DFT results

Compound, Symmetry, System, Theory, Result
HBiSe₂O₆, Cmc2₁, -, HSE06+D3(BJ), electron band mass 0.86 m_0
AuCu₂Y₂, C2/m, -, r2SCAN, calculated energy gap 0.0 eV
AlAgIrZr, F4̄3m, -, HSE12s, lowest Γ-point phonon frequency excluding acoustic modes (imaginary reported as negative) 65.08 cm⁻¹
CaNa₂P₂O₇, P1̄, n-type carriers, HSE06+SOC, thermoelectric power at 600 K and a carrier density of 1e+18 cm⁻³ -502 μV K⁻¹; thermoelectric power at 600 K and a carrier density of 1e+19 cm⁻³ -306 μV K⁻¹; thermoelectric power at 600 K and a carrier density of 1e+20 cm⁻³ -130 μV K⁻¹
W₃CaO₉, P2₁/m, -, r2SCAN+U, ρλ figure of merit along the worst transport axis 298 ×10⁻¹⁶ Ω m²; spin polarisation of the current 100 %
Be₃Cd₃S₂Se₄, P3m1, -, r2SCAN+D3(BJ)-ATM, calculated energy gap 1.6 eV
Pd₂LaCaP₂, P3̄m1, -, r2SCAN, N(EF) 0.22 per eV per atom
FeMnGe, Pmmn, -, PBEsol+DMFT, max. long-lived d moment (PM state) 3.030 Bohr magnetons; largest unscreened (instantaneous) d-shell local moment 3.301 Bohr magnetons